DFT results

According to MACE-MPA-0 (machine-learned potential), Ba2GaTaO6 in Fm-3m has a softest optical mode frequency at q = 0 (negative if unstable) of 124.4 cm-1.